First-principles data

rhombohedral Ca2Pt9In2Ga6 (R-3m) was studied in r²SCAN, where its magnetic moment equals 0.00 μB/formula unit.
Within HSE06+D3, cubic ZnTe (zinc telluride) (F-43m) is found to have a total spin moment per formula unit of 0.00 μB.
Within r2SCAN+rVV10, tetragonal Cr2RuSb6 (I4/mcm) (remark: the magnetic order is undecided) is found to have a magnetic moment of 7.21 μB per formula unit.
hexagonal CsYO2 (P6_3/mmc) was studied in HSE, where its total spin moment per formula unit equals 0.00 μB.
rhombohedral CoBe4B (R3m) was studied in r²SCAN, where its magnetic moment equals 0.00 μB/formula unit.
orthorhombic VOF2 (vanadium(IV) oxyfluoride) (Ima2) was studied in r2SCAN+U+rVV10, where its net magnetic moment equals 0.00 μB per formula unit.
Within r²SCAN, orthorhombic BaMg2Ag3 (Cmcm) is found to have a net moment per formula unit of 0.00 μB.
Within r²SCAN, CaCuCrS3 (P21/m) is found to have a magnetic moment of 0.00 μB/formula unit.
Within r2SCAN+rVV10, Rb2GeS3 (C2/m) is found to have a total spin moment of 0.00 μB per formula unit.
TlRuCrO6 (P312) was studied in r²SCAN (remark: other calculations of this phase find no net moment), where its total magnetic moment equals 4.89 μB per formula unit.
orthorhombic PrLuTe3 (Cmcm) was studied in GGA-PBE (remark: 4f moments left out), where its total spin moment per formula unit equals 0.00 μB.
Within r²SCAN, tetragonal Sr2Zn5Si3 (P4mm) is found to have a total spin moment per formula unit of 0.00 μB.
Within r²SCAN, cubic NaPdP (P2_13) is found to have a total magnetic moment of 0.00 μB/formula unit.
Within r²SCAN, rhombohedral ZrCo4Ga3 (R-3m) is found to have a magnetic moment per formula unit of 0.00 μB.
Within r2SCAN+rVV10, rhombohedral PTeSe3 (R3m) is found to have a total spin moment of 0.00 μB/formula unit.
tetragonal Sc6In3O2 (I4/mmm) was studied in r2SCAN+rVV10, where its net moment per formula unit equals 0.00 μB.